Computed values

hybrid DFT (HSE06) run on Lu2O3 (R-3c) finished: volume of the unit cell (hexagonal axes) = 411.6 Å³, number of atoms in the cell = 30, volume per atom = 13.72 Å³
hybrid DFT (HSE06) run on Zn4RhCu (I4/mmm) finished: volume of the unit cell (12 atoms) = 199.1 Å³
DFT (r2SCAN) run on Y2MnFeO6 (P21/c) finished: volume of the unit cell = 224.6 Å³, number of formula units Z = 2
DFT (LDA) run on Al4SnSiS2 (I-4) finished: volume of the unit cell = 359.0 Å³, number of formula units Z = 2
r²SCAN+rVV10 run on K4Hf3Sn2S10 (P-1) finished: volume of the unit cell = 479.2 Å³, number of atoms in the cell = 19
optB88-vdW run on Sn2CdZnO4 (P4/mmm) finished: volume of the unit cell = 116.6 Å³, number of formula units Z = 1
DFT-PBE run on BaYb2F8 (C2/m) finished: volume of the unit cell = 312.4 Å³, number of atoms in the cell = 22, volume per atom = 14.20 Å³
DFT-PBE run on ordered In0.8Al0.2As (R3m) finished: volume of the unit cell (hexagonal axes, 30 atoms) = 850.0 Å³
PET-MAD-S 1.6 (machine-learned potential) run on AlAgZn (P-6m2) finished: volume of the unit cell = 48.94 Å³, number of formula units Z = 1
DFT-PBEsol run on HfZr2B2 (C2/m) (remark: doubtful: it relaxed to a cell whose proportions differ from the given one's by over 8%) finished: volume of the unit cell (Z = 2) = 164.4 Å³
DFT-PBEsol run on AgAuZnCl4 (I-4) finished: volume of the unit cell = 344.5 Å³, number of formula units Z = 2
DFT-PBE run on GaAlBAs3 (P3m1) finished: volume of the unit cell (Z = 2) = 244.3 Å³, volume per atom = 20.36 Å³
hybrid DFT (HSE06) run on CaTa2O4 (Pbcm) finished: volume of the unit cell (28 atoms) = 348.9 Å³
DFT (r2SCAN) run on Na2TlLaF8 (Pmmm) finished: volume of the unit cell (Z = 1) = 167.4 Å³
DFT (r2SCAN) run on Fe2NiPt (I4/mmm) finished: volume of the unit cell = 100.8 Å³, number of atoms in the cell = 8
DFT (r2SCAN) run on Nb2O5 (P212121) finished: volume of the unit cell (Z = 4) = 409.4 Å³, volume per atom = 14.62 Å³